formula	space group	case	theory	remark	energy of formation [eV per atom]	measured
orthorhombic LaAu	Pnma	-	rVV10	-	-0.85	-
monoclinic niobium pentaiodide	P21/c	-	r2SCAN+rVV10	-	-0.51	NbI5 (phase not stated): formation enthalpy = -270 kJ/mol (298 K)
orthorhombic Nb2MoO8	Cmm2	-	PBEsol	-	-2.48	-
tetragonal FeRu5Ga4	P4/mmm	-	r2SCAN	-	-0.27	-
monoclinic CdAu2Ag6Zn3	C2/m	-	LDA	-	-0.09	-
triclinic Cs2CdCr4O14·2H2O	P-1	-	r2SCAN	-	-1.71	-
monoclinic DyZr3N2	C2/m	-	r2SCAN	-	-1.31	-
Mo(S1−xSex)2 (x = 0.757)	R3m	random solid solution	r2SCAN+rVV10	-	-0.81	-
orthorhombic Y3SbP	Pnma	-	r2SCAN+rVV10	-	-1.33	-
tetragonal MgCoRuP2	I-4m2	-	r2SCAN	-	-0.61	-
rhombohedral CaIn2PbCl6	R3	-	MS2	doubtful: it includes the strain energy of another functional's geometry	-1.41	-
Hf3Mn4Al	R-3m	-	rev-vdW-DF2	doubtful: it includes the strain energy of another functional's geometry	-0.15	-
YSc3Al4	Im-3m	-	HSE06	-	-0.47	-
tetragonal Ba4In2Se2S5	P4/mbm	-	r2SCAN+rVV10	-	-1.86	-
rhombohedral VZrSnSe6	R3	-	optB86b-vdW	doubtful: it includes the strain energy of another functional's geometry	-0.72	-
monoclinic Na4H4TeSSe2	Cm	-	PBEsol	-	-0.56	-
trigonal In2Al4P3Sb3	P3m1	-	r2SCAN+D4	doubtful: it includes the strain energy of another functional's geometry	-0.33	-
orthorhombic FrGd2F7	Cmmm	-	r2SCAN	-	-4.09	-
cubic AgLaYAl	F-43m	-	AM05	-	-0.28	-
orthorhombic nickel(III) oxide	Fddd	-	r2SCAN+U	-	-0.92	Ni2O3 (phase not stated): formation enthalpy = -489.5 kJ/mol
LiNbO2	P63/mmc	-	r2SCAN	-	-2.61	-
tetragonal Zr2Ti2Nb5Pb	P4/mmm	-	PBEsol	-	0.00	-
monoclinic CsAmO4	P21/c	-	r2SCAN	-	-1.95	-
trigonal BaLaNi2As2	P-3m1	-	r2SCAN	-	-1.02	-
monazite-type strontium selenate	-	-	BEEF-vdW	-	-1.71	formation enthalpy = -1143 kJ/mol (298 K)
monoclinic BaSn3Ge	Cm	-	r2SCAN	-	-0.30	-
trigonal Ba6N3I2Cl	P-3m1	-	r2SCAN+rVV10	-	-1.43	-
tetragonal NaLiBaGeO4	I-4	-	HSE06	-	-2.18	-
cubic iridium oxide	Pa-3	-	r2SCAN	-	-0.86	IrO2 (P42/mnm): formation enthalpy = -240.2 kJ/mol
Ag0.75Cu1.25CdSiS4	Pmn21	random alloy	r2SCAN	-	-0.61	-
orthorhombic BaAl2	Imma	-	r2SCAN	-	-0.29	-
triclinic C23H28NO3P	P1	-	r2SCAN+rVV10	-	-0.17	-